Q: What does r2SCAN meta-GGA give for BaRh<sub>2</sub>P<sub>4</sub>O<sub>14</sub> (space group P-1)?
A: The nearest neighbours (P–O) is 1.50 Å, the nearest neighbours (Rh–O) is 2.00 Å and the nearest neighbours (Ba–O) is 2.72 Å.

Task: estimate the r2SCAN meta-GGA result for AlGa<sub>5</sub> (space group Cmmm).
Answer: nearest neighbours (Ga–Ga) 2.77 Å and nearest neighbours (Ga–Al) 2.80 Å

Task: estimate the r2SCAN+rVV10 result for ZnGdTlSe<sub>3</sub> (space group Cmcm).
Answer: nearest neighbours (Zn–Se) 2.43 Å, nearest neighbours (Gd–Se) 2.88 Å and nearest neighbours (Tl–Se) 3.34 Å

Task: estimate the r2SCAN meta-GGA result for ordered IrSn<sub>0.5</sub>Ge<sub>0.5</sub> (space group P2<sub>1</sub>/c).
Answer: nearest neighbours (Ir–Ge) 2.46 Å and nearest neighbours (Ir–Sn) 2.70 Å

Q: What does r2SCAN meta-GGA give for Hg<sub>2</sub>VO<sub>7</sub>P (space group Cm)?
A: The nearest neighbours (P–O) is 1.53 Å, the nearest neighbours (V–O) is 1.69 Å and the nearest neighbours (Hg–O) is 2.21 Å.

Task: estimate the r2SCAN meta-GGA result for weberite-type ScMgNa<sub>2</sub>F<sub>7</sub>.
Answer: nearest neighbours (Mg–F) 1.91 Å, nearest neighbours (Sc–F) 2.01 Å and nearest neighbours (Na–F) 2.22 Å

Task: estimate the r2SCAN meta-GGA result for zinc(II) selenide (space group P4<sub>2</sub>/mnm).
Answer: nearest neighbours (Zn–Se) 2.43 Å

Task: estimate the r2SCAN meta-GGA result for BaCd2(PO4)2 (space group R-3).
Answer: nearest neighbours (P–O) 1.51 Å, nearest neighbours (Cd–O) 2.23 Å and nearest neighbours (Ba–O) 2.95 Å

Task: estimate the r2SCAN+rVV10 result for YbSr<sub>2</sub>Na<sub>3</sub>Sb<sub>2</sub>As (space group Amm2).
Answer: nearest neighbours (Na–As) 2.96 Å, nearest neighbours (Yb–As) 3.06 Å, nearest neighbours (Na–Sb) 3.10 Å and nearest neighbours (Sr–As) 3.29 Å

Task: estimate the r2SCAN meta-GGA result for Ir<sub>2</sub>ThSi<sub>2</sub> (space group P4/nmm).
Answer: nearest neighbours (Ir–Si) 2.42 Å and nearest neighbours (Th–Ir) 3.18 Å

Q: What does r2SCAN meta-GGA give for PdTi<sub>6</sub>Sb<sub>2</sub> (space group P-62m)?
A: The nearest neighbours (Ti–Pd) is 2.54 Å and the nearest neighbours (Ti–Sb) is 2.80 Å.

Task: estimate the r2SCAN+rVV10 result for C<sub>8</sub>H<sub>12</sub>O<sub>4</sub>S (space group P2<sub>1</sub>).
Answer: nearest neighbours (C–H) 1.09 Å, nearest neighbours (C–O) 1.21 Å and nearest neighbours (C–S) 1.80 Å